First-principles data

compound  space group  system  theory  remark  result
In3Pt2Rh2Sc  Cm  -  PBEsol+DMFT  -  largest long-lived d-shell local moment in the paramagnetic state 0.064 Bohr magnetons; maximum short-time (τ = 0) d-shell moment 1.151 Bohr magnetons; quasiparticle mass enhancement factor m*/mb 1.055
Ru2Rb4OCl10  I4/mmm  -  r2SCAN+rVV10  -  CBM effective mass 29.00 m0
Ti2La2O5Se2  C2/m  at T = 300 K  r2SCAN  -  size of cubic forces relative to harmonic forces in per cent for classical thermal motion 16; 4ph percentage of the scattering rate of heat-carrying modes 13; off-diagonal contribution to lattice thermal conductivity in percent 11
GaScCu2S4  I-4  -  HSE06  -  formation energy from the elements -1.02 eV atom⁻¹
junction between GaAs and Ga0.6875In0.3125As, pseudomorphic on GaAs(001)  -  -  HSE06+SOC  -  CBO (Ga0.6875In0.3125As − GaAs) -0.288 eV; VBO (GaAs − Ga0.6875In0.3125As) -0.138 eV; calculated Eg(GaAs) 1.304 eV; calculated Eg(In0.3125Ga0.6875As) 0.878 eV
Pd16S7(110) (I-43m) on a HoMg(110) (Pm-3m) substrate  -  -  r2SCAN+rVV10  -  ideal work of separation 3.82 J/m²; minimum interfacial distance 2.52 angstrom; Φ(Pd16S7) − Φ(HoMg) 1.20 eV
TeS2O8  C2/m  -  r2SCAN+rVV10  -  CBM effective mass 1.00 m0
K2CrI4  I4/mmm  -  r2SCAN+U+rVV10  -  interband contribution to ε2 at 3 eV 0.36; interband contribution to ε2 at 5 eV 3.5
ZnCdS2  P-4m2  indium at the cadmium position  HSE06  -  (+/0) charge transition level above the VBM 2.51 eV; (+/0) charge transition level below the CBM 0.03 eV
Rh6CrW  P4/mmm  -  r2SCAN  -  volume dependence of the magnetic moment, ∂ln m/∂ln V 1.71; K 267 GPa
Sr4Se3S  R-3m  N on Se's site, site 6c at 0 0 0.25, in the growth that favours it most  r2SCAN+rVV10 with HSE06 band edges  -  E_form (EF at midgap) 1.51 eV
Ti3AlC  Pm-3m  +2.4% biaxial strain in the (001) plane  r2SCAN  -  DOS near EF (about ±0.2 eV) 0.640 states/eV per atom; E_strain 18.65 meV per atom; avg. in-plane stress (+ = tension) 8.026 GPa
CdNi3Ge2  P6/mmm  -  r2SCAN  -  magnetic moment 0.00 μB/atom
Zn2CoO3  Imm2  -  r2SCAN  -  mass per unit volume 5.59 g/cc; E_compound − E_competing phases 54 meV per atom; E_coh per atom 4.14 eV atom⁻¹
AlInP2  P-4m2  vacant indium site  r2SCAN with HSE06 band edges  -  N_unpaired (q = +3) 0.00; N_unpaired (q = +1) 0.00; N_unpaired (q = -1) 2; N_unpaired (q = -2) 1; N_unpaired (q = -3) 0.00
AgPt8La3  R3m  -  r2SCAN  -  mean La Bader volume 19.2 Å3; mean Pt Bader volume 19.5 Å3; mean Ag Bader volume 18.6 Å3
GaCo2Zr2  Immm  -  r2SCAN  -  modulus of rigidity (G) 55.3 GPa; modulus of elasticity in tension 147 GPa; Poisson's ratio 0.33; mass per unit volume 7.69 g/cc; K 142 GPa; A^U 0.41
Ga2Pd2Mg2La  R-3m  -  r2SCAN  -  interband contribution to ε2 at 3 eV 10; interband contribution to ε2 at 5 eV 6.6
Sn2MoO6  Cmmm  (011) surface  r2SCAN  -  surface energy per unit area 0.83 J/m²
Al5CoRu5Nb  I-4m2  -  rSCAN  -  DOS near EF (about ±0.4 eV) 0.533 states/eV per atom
MoRu6Ga5  Immm  -  r2SCAN  -  mean Bader effective charge QB of Mo 0.96 e; mean Bader effective charge QB of Ru -0.59 e; mean Bader effective charge QB of Ga 0.52 e
Zn3Rh4Zr  P4/mmm  -  r2SCAN  -  ρλ product along the least favorable axis 15.7 ×10⁻¹⁶ Ω m²
2H-tungsten disulfide  P6_3/mmc  conduction electrons  r2SCAN+SOC  The undoped crystal's own electrons and holes change the coefficient by 10 μV/K or more up to 10¹⁸ per cm³ at 900 K, and the second set's often at heavier doping and lower temperature too. Those values hang on the gap, and on giving electrons and holes the same relaxation time. r2SCAN usually makes a gap too narrow. HSE06 gives these bands a gap of 1.60 eV  thermopower at 600 K for a doping level of 1e+18 cm⁻³ -720 uV/K; thermopower at 600 K for a doping level of 1e+19 cm⁻³ -522 uV/K; thermopower at 600 K for a doping level of 1e+20 cm⁻³ -326 uV/K; thermopower at 600 K for a doping level of 1e+21 cm⁻³ -144 uV/K
GaIn2La3  P-3m1  -  r2SCAN  -  mean Bader effective charge QB of La 1.19 e; mean Bader effective charge QB of In -1.15 e; mean Bader effective charge QB of Ga -1.28 e
film of Ir(001) on Sc2O3(110)  -  -  r2SCAN+rVV10 with HSE06 band edges  -  n-type Schottky barrier 2.74 eV
Ga3Pd4  R-3  -  r2SCAN  -  mean Bader effective charge QB of Pd -0.44 e; mean Bader effective charge QB of Ga 0.59 e
HoHg(111) (Pm-3m) on a CaGa4O7(20-1) (C2/c) substrate  -  -  r2SCAN+rVV10  this method failed a lab check: work of separation  ideal work of separation 3.05 J/m²
RhNiCuF6  P4_2nm  -  r2SCAN+U  -  magnitude of CQ(Ni) 10.4 MHz; frequency of the uppermost Ni NQR line 5.18 MHz; zz component of the Rh electric-field-gradient tensor in its principal axis system -3.91 ×10²¹ V/m²; (Vxx − Vyy)/Vzz at the Rh site 0.25
VNbS4  Cmm2  -  r2SCAN+rVV10  -  shortest V–S bond length 2.39 angstrom; shortest Nb–S bond length 2.44 angstrom
AlGaIn4N3As3  Cm  -  r2SCAN  -  lattice parameter a 6.534 angstrom; b 11.30 angstrom; c lattice constant 6.357 angstrom; mass per unit volume 5.824 g/cc; mean nearest-neighbor separation 2.167 angstrom; angle between the a and c axes of the conventional cell 90.27 degrees
Zn9Cu2Ba  I4_1/amd  -  r2SCAN  -  interband contribution to ε2 at 3 eV 12; interband contribution to ε2 at 5 eV 4.2
Ga2Ca2SrSi2  Immm  -  r2SCAN  -  400–700 nm absorption cross section per volume of a sphere in water in the small-particle limit 12 μm²/μm³; 700–1350 nm absorption cross section per volume of a sphere in water in the small-particle limit 5.8 μm²/μm³